Calculated properties

DFT-HSE06 predicts that an Y–O defect pair (Y_Al–Oᵢ) in α-Al₂O₃ (remark: Y_Al–O_i(-2) is lower with its parts further apart) has a metastable (1-/2-) thermodynamic transition level above the valence band edge of 4.03 eV and a metastable (1-/2-) thermodynamic transition level below the conduction band edge of 4.08 eV.
DFT-HSE06 predicts that S on O's site next to S on O's site in monoclinic HfO2 [P21/c] (remark: S_O–S_O(+6) may not be converged; the host may rearrange around S_O–S_O(+6); a level of S_O–S_O may be missing) has a metastable (7+/6+) thermodynamic transition level above the valence band edge of 0.08 eV, a metastable (7+/6+) thermodynamic transition level below the conduction band edge of 5.61 eV, a metastable (6+/5+) thermodynamic transition level above the valence band edge of 1.81 eV and a metastable (6+/5+) thermodynamic transition level below the conduction band edge of 3.88 eV.
DFT-HSE06 gives a B–F defect pair (B_C–Fᵢ) in 4H-SiC [P6₃mc] (remark: B_C–F_i(+4) may not be converged) a metastable (4+/3+) thermodynamic transition level above the valence band edge of 0.79 eV and a metastable (4+/3+) thermodynamic transition level below the conduction band edge of 2.35 eV.
DFT-HSE06 gives Ta on Hf's site next to a vacancy of Hf in HfZrO4 [Pc] (an ordered alloy) a metastable (1-/2-) thermodynamic transition level above the valence band edge of 1.95 eV, a metastable (1-/2-) thermodynamic transition level below the conduction band edge of 3.63 eV, a metastable (2-/3-) thermodynamic transition level above the valence band edge of 1.60 eV and a metastable (2-/3-) thermodynamic transition level below the conduction band edge of 3.98 eV.
PBE0 predicts that N on the O site (N_O) in cubic Sc₂O₃ has a metastable (4+/3+) thermodynamic transition level above the valence band edge of 1.83 eV, a metastable (3+/2+) thermodynamic transition level above the valence band edge of 1.53 eV, a metastable (2+/1+) thermodynamic transition level above the valence band edge of 2.25 eV and a metastable (1+/0) thermodynamic transition level above the valence band edge of 2.24 eV.
DFT-HSE06 gives a germanium–oxygen divacancy (V_Ge–V_O) in rutile GeO₂ (remark: v_Ge–v_O can rearrange into a lower defect) a metastable (0/1-) thermodynamic transition level above the valence band edge of 1.09 eV and a metastable (0/1-) thermodynamic transition level below the conduction band edge of 2.65 eV.
DFT-r2SCAN predicts that a Mg–O defect pair (Mg_Si–O_N) in beta-Si₃N₄ (remark: the host may rearrange around Mg_Si–O_N(-3)) has a metastable (2-/3-) thermodynamic transition level above the valence band edge of 4.36 eV.
DFT-HSE06 gives a Si–vacancy defect pair (Si_As–V_Ga) in GaAs (remark: Si_As–v_Ga can rearrange into a lower defect) a metastable (1-/2-) thermodynamic transition level above the valence band edge of 0.45 eV and a metastable (1-/2-) thermodynamic transition level below the conduction band edge of 0.90 eV.
PBE0 gives a Nb–vacancy defect pair (Nb_Sn–V_O) in cassiterite (SnO₂) a metastable (3+/2+) thermodynamic transition level above the valence band edge of 2.70 eV and a metastable (2+/1+) thermodynamic transition level above the valence band edge of 2.63 eV.
DFT-r2SCAN predicts that a B–B defect pair (B_Al–B_Al) in AlN (remark: some electrons of B_Al–B_Al(-2) may be the host's own) has a metastable (1-/2-) thermodynamic transition level above the valence band edge of 4.20 eV.
DFT-r2SCAN predicts that an oxygen–silicon divacancy (V_O–V_Si) in alpha-quartz SiO₂ (remark: v_O–v_Si(-4) may not be converged) has a metastable (3-/4-) thermodynamic transition level above the valence band edge of 6.77 eV.